First-principles data

- NbMnFe (Imma): r2SCAN formation energy -0.02 eV atom⁻¹
- Tl₃Th (Pm-3m): r2SCAN formation energy -0.23 eV atom⁻¹
- RhTi₃Zr₂ (R-3m): r2SCAN formation energy -0.37 eV atom⁻¹
- Co₃Mo₂Nb₂ (P3m1): HSE06 formation energy 0.28 eV atom⁻¹
- Pt₅Sc (Cmmm): r2SCAN formation energy -0.75 eV atom⁻¹
- Sc₅PBi₄ (Immm): r2SCAN formation energy -0.97 eV atom⁻¹
- Al₂W₅TiC₄ (P3m1): optB88-vdW (remark: doubtful: it includes the strain energy of another functional's geometry) formation energy -0.08 eV atom⁻¹
- UNaRb₂Te₄ (P2/m): r2SCAN+rVV10 formation energy -1.09 eV atom⁻¹